Calculated properties

Task: estimate the DFT-PBEsol result for orthorhombic CoCuAl [Imma, #74] (remark: another spin order may be lower).
Answer: total spin moment 0.87 μB per formula unit

Q: What does DFT-r2SCAN give for tetragonal ZrAsP [P4/nmm, #129]?
A: The total spin moment is 0.00 μB per formula unit.

Q: What does DFT-r2SCAN give for hexagonal PuGa₂ [P6/mmm, #191]?
A: The total spin moment is 5.66 μB per formula unit.

Q: What does DFT-HSE06 give for Na2OsRuF12 [C2] (remark: another spin order may be lower)?
A: The total spin moment is 6.00 μB per formula unit.

Task: estimate the r2SCAN+U result for trigonal YMnOsO₆ [P312, #149].
Answer: total spin moment 0.00 μB per formula unit

Task: estimate the r2SCAN+rVV10 result for Rb2Na [P63/mmc].
Answer: total spin moment 0.05 μB per formula unit

Task: estimate the r2SCAN+rVV10 result for monoclinic Al₆O₈(O₂) [C2/m, #12].
Answer: total spin moment 0.00 μB per formula unit

Task: estimate the DFT-HSE06 result for tetragonal SrNdCrO₄ [I4mm, #107] (remark: 4f moments left out).
Answer: total spin moment 0.00 μB per formula unit